Ca2 Cu1 Mg1 in Cmcm was studied in DFT (r2SCAN), where its unscreened free-carrier plasma energy ħω_p equals 4.24 eV, its lowest bare plasma energy over all polarisations equals 4.11 eV, its ħω of the lowest plasmon equals 9.76 eV, its plasmonic quality factor −ε_1/ε_2 at 633 nm equals 0.93, its solar absorptance of an opaque sample equals 29 % and its visible transmittance T_vis at a film thickness of 10 nm equals 43 %.
Mn3Ru in Cmcm was studied in DFT (r2SCAN), where its unscreened free-carrier plasma energy ħω_p equals 3.55 eV, its lowest bare plasma energy over all polarisations equals 3.37 eV, its ħω of the lowest plasmon equals 12.43 eV, its solar absorptance of an opaque sample equals 42 %, its visible transmittance T_vis at a film thickness of 10 nm equals 19 % and its hyperbolic bandwidth equals 0.00 eV.
Pd1 Pr1 Sn1 in P6̄2m was studied in DFT (r2SCAN), where its unscreened free-carrier plasma energy ħω_p equals 2.42 eV, its lowest bare plasma energy over all polarisations equals 2.05 eV, its ħω of the lowest plasmon equals 13.21 eV, its solar absorptance of an opaque sample equals 47 %, its visible transmittance T_vis at a film thickness of 10 nm equals 25 % and its hyperbolic bandwidth equals 0.00 eV.
Within DFT (r2SCAN), Ca2 Ga5 Sn1 in Cmcm is found to have an unscreened free-carrier plasma energy ħω_p of 3.31 eV, a lowest bare plasma energy over all polarisations of 2.92 eV, a ħω of the lowest plasmon of 13.27 eV, a solar absorptance of an opaque sample of 39 %, a visible transmittance T_vis at a film thickness of 10 nm of 15 % and a hyperbolic bandwidth of 0.00 eV.
Al12 La2 Pd7 in P6̄ was studied in DFT (r2SCAN), where its unscreened free-carrier plasma energy ħω_p equals 3.26 eV, its lowest bare plasma energy over all polarisations equals 1.94 eV, its ħω of the lowest plasmon equals 15.01 eV, its plasmonic quality factor −ε_1/ε_2 at 633 nm equals 0.01, its solar absorptance of an opaque sample equals 42 % and its visible transmittance T_vis at a film thickness of 10 nm equals 25 %.
Within DFT (r2SCAN), Au8 Bi3 Sr1 in R3m is found to have an unscreened free-carrier plasma energy ħω_p of 2.45 eV, a lowest bare plasma energy over all polarisations of 2.39 eV, a ħω of the lowest plasmon of 11.23 eV, a plasmonic quality factor −ε_1/ε_2 at 633 nm of 0.14, a solar absorptance of an opaque sample of 40 % and a visible transmittance T_vis at a film thickness of 10 nm of 18 %.
Within DFT (r2SCAN), Sb2 Sc5 Si2 in Cmce is found to have an unscreened free-carrier plasma energy ħω_p of 1.92 eV, a lowest bare plasma energy over all polarisations of 1.29 eV, a ħω of the lowest plasmon of 15.77 eV, a solar absorptance of an opaque sample of 53 %, a visible transmittance T_vis at a film thickness of 10 nm of 31 % and a hyperbolic bandwidth of 0.00 eV.
Within DFT (r2SCAN), Au1 La5 Ru2 in I4/mcm is found to have an unscreened free-carrier plasma energy ħω_p of 2.54 eV, a lowest bare plasma energy over all polarisations of 2.41 eV, a ħω of the lowest plasmon of 10.83 eV, a plasmonic quality factor −ε_1/ε_2 at 633 nm of 0.31, a solar absorptance of an opaque sample of 37 % and a visible transmittance T_vis at a film thickness of 10 nm of 21 %.